{"compound": "Y₅CoHg₄", "space_group": "P4/mmm, tetragonal", "method": "PBEsol+DMFT", "linear specific heat coefficient γ [mJ/(mol K²)]": 30.07}
{"compound": "ordered Pd₄Te₀.₅Se₀.₅", "space_group": "C2, monoclinic", "method": "PBEsol+DMFT", "linear specific heat coefficient γ [mJ/(mol K²)]": 7.885}
{"compound": "SrCuRuO5", "space_group": "C2/c", "method": "DFT-r2SCAN", "E above hull [meV/atom]": 100, "E_coh per atom [eV per atom]": 4.75, "DOS at E_F [per eV per atom]": 0.40, "γ_bare [mJ/(mol K²)]": 7.52, "crystallographic density D_x [g/cm^3]": 5.47}
{"compound": "Sr₂Ni₂Ge", "space_group": "C2/c, monoclinic", "method": "DFT-r2SCAN", "E above hull [meV/atom]": 125, "E_coh per atom [eV per atom]": 3.62, "DOS at E_F [per eV per atom]": 0.62, "γ_bare [mJ/(mol K²)]": 7.25, "crystallographic density D_x [g/cm^3]": 5.53}
{"compound": "ReMo3Se8", "space_group": "P-6m2", "method": "PBEsol+DMFT", "linear specific heat coefficient γ [mJ/(mol K²)]": 13.36}
{"compound": "ZrNiPdGa", "space_group": "F-43m", "method": "DFT-r2SCAN", "E above hull [meV/atom]": 100, "E_coh per atom [eV per atom]": 4.93, "DOS at E_F [per eV per atom]": 0.72, "γ_bare [mJ/(mol K²)]": 6.84, "crystallographic density D_x [g/cm^3]": 8.85}
{"compound": "Ta₄V₂FeRu", "space_group": "P4/mmm, tetragonal", "method": "PBEsol+DMFT", "linear specific heat coefficient γ [mJ/(mol K²)]": 13.632}
{"compound": "L10 CoPt", "method": "PBEsol+DMFT", "linear specific heat coefficient γ [mJ/(mol K²)]": 36.42}